We ran DFT (r2SCAN) on cubic Fe₄TaW (F4̄3m) and found that its calculated bandgap energy is 0.00 eV. When rhombohedral As₂SSe₂ (R3̄m) is calculated with r2SCAN+rVV10, the arsenic electric field gradient (Vzz) is -0.088 ×10²¹ V/m², the EFG asymmetry parameter η at the As site is 0.00, the As quadrupolar coupling constant CQ (absolute value) is 0.659 MHz, the highest As NQR frequency is 0.330 MHz, the selenium electric field gradient (Vzz) is -4.51 ×10²¹ V/m² and the EFG asymmetry parameter η at the Se site is 0.00. When cubic Fe₂Re₃ (P4₁32) is calculated with DFT (r2SCAN), the rhenium electric field gradient (Vzz) is 19.3 ×10²¹ V/m², the EFG asymmetry parameter η at the Re site is 0.36, the Re quadrupolar coupling constant CQ (absolute value) is 903 MHz, the highest Re NQR frequency is 264 MHz, the iron electric field gradient (Vzz) is 1.10 ×10²¹ V/m² and the EFG asymmetry parameter η at the Fe site is 0.00. We ran DFT (r2SCAN) on the (001) surface plane of epsilon-Cu₃Sn (Pmmn) and found that its vacuum work function is 4.56 eV.